Q: What does HSE06 give for Ge_Be in Ag2BeGeS4 [No. 82] (remark: further charges may be stable)?
A: The (2+/0) level relative to the valence band maximum is 1.32 eV, the (2+/0) level's depth below the conduction band minimum is 1.34 eV, the (0/2-) level relative to the valence band maximum is 2.65 eV and the (0/2-) level's depth below the conduction band minimum is 0.01 eV.

Task: estimate the HSE06 result for interstitial N in Ba5Si2N6 [P212121].
Answer: (2+/+) level relative to the valence band maximum 0.25 eV, (2+/+) level's depth below the conduction band minimum 2.22 eV, (+/0) level relative to the valence band maximum 0.76 eV, (+/0) level's depth below the conduction band minimum 1.71 eV, (0/-) level relative to the valence band maximum 1.65 eV and (0/-) level's depth below the conduction band minimum 0.82 eV

Task: estimate the r2SCAN with HSE06 band edges result for C_O in SrMgP3O2N5 [No. 14] (crystallographic site 4e, x/a = 0.21, y/b = 0.09, z/c = 0.13).
Answer: (2+/+) level relative to the valence band maximum 1.14 eV, (2+/+) level's depth below the conduction band minimum 4.48 eV, (-/2-) level relative to the valence band maximum 3.48 eV and (-/2-) level's depth below the conduction band minimum 2.14 eV

Task: estimate the r2SCAN with HSE06 band edges result for Rh on Ta's site in Sr4RhTaO8 [Cmmm].
Answer: (2-/3-) level relative to the valence band maximum 3.09 eV and (2-/3-) level's depth below the conduction band minimum 0.41 eV

Q: What does HSE06 give for H_i in Mg4TeSe3 [No. 160]?
A: The (+/-) level relative to the valence band maximum is 0.98 eV and the (+/-) level's depth below the conduction band minimum is 1.47 eV.

Task: estimate the r2SCAN+rVV10 with HSE06 band edges result for V_Mg in Sr2MgBiSb [No. 36] (remark: further charges may be stable).
Answer: (-/2-) level relative to the valence band maximum 0.16 eV and (-/2-) level's depth below the conduction band minimum 1.02 eV

Q: What does HSE06 give for interstitial Se in Rb2AgAs3Se6 [P21/c] (remark: further charges may be stable)?
A: The (0/2-) level relative to the valence band maximum is 1.47 eV and the (0/2-) level's depth below the conduction band minimum is 0.67 eV.

Q: What does HSE06 give for Br on Se's site in Ba2SiSe4 [P21/m] (site 2e at 0.64 0.25 0.95) (remark: further charges may be stable)?
A: The (+/-) level relative to the valence band maximum is 2.01 eV and the (+/-) level's depth below the conduction band minimum is 1.24 eV.

Q: What does DD-RSH-CAM give for C_N in SrWON2 [No. 1] (Wyckoff site 1a, x = 1.0, y = 0.03, z = 0.5)?
A: The (0/-) level relative to the valence band maximum is 0.80 eV and the (0/-) level's depth below the conduction band minimum is 0.72 eV.

Q: What does r2SCAN with HSE06 band edges give for interstitial O in AgTaO3 [R-3c]?
A: The (0/-) level relative to the valence band maximum is 1.53 eV, the (0/-) level's depth below the conduction band minimum is 1.85 eV, the (-/2-) level relative to the valence band maximum is 1.62 eV and the (-/2-) level's depth below the conduction band minimum is 1.75 eV.

Q: What does HSE06 give for V_Al in zinc thioaluminate [No. 227] (remark: further charges may be stable)?
A: The (3+/2+) level relative to the valence band maximum is 0.21 eV, the (3+/2+) level's depth below the conduction band minimum is 3.22 eV, the (2+/+) level relative to the valence band maximum is 0.49 eV, the (2+/+) level's depth below the conduction band minimum is 2.94 eV, the (+/-) level relative to the valence band maximum is 1.40 eV and the (+/-) level's depth below the conduction band minimum is 2.03 eV.

Task: estimate the DD-RSH-CAM result for Li_Cd in CdZn3Se4 [No. 215] (remark: further charges may be stable).
Answer: (+/-) level relative to the valence band maximum 0.39 eV and (+/-) level's depth below the conduction band minimum 2.31 eV

Task: estimate the r2SCAN with HSE06 band edges result for Al_Ti in LiNbO3-type magnesium metatitanate [No. 161] (remark: further charges may be stable).
Answer: (0/-) level relative to the valence band maximum 1.32 eV and (0/-) level's depth below the conduction band minimum 3.79 eV

Q: What does r2SCAN+rVV10 with HSE06 band edges give for N_P in Sr3P4 [No. 43] (site multiplicity 16, Wyckoff letter b, coordinates 0.09, 0.17, 0.99)?
A: The (2+/+) level relative to the valence band maximum is 0.07 eV, the (2+/+) level's depth below the conduction band minimum is 1.43 eV, the (+/0) level relative to the valence band maximum is 0.46 eV and the (+/0) level's depth below the conduction band minimum is 1.03 eV.

Task: estimate the HSE06 result for Mg_i in MgTe2O5 [No. 60] (remark: further charges may be stable).
Answer: (2+/0) level relative to the valence band maximum 2.05 eV and (2+/0) level's depth below the conduction band minimum 1.32 eV

Task: estimate the r2SCAN+rVV10 with HSE06 band edges result for Sc vacancy in AgScP2Se6 [P-31c] (remark: further charges may be stable).
Answer: (2-/3-) level relative to the valence band maximum 1.56 eV and (2-/3-) level's depth below the conduction band minimum 0.83 eV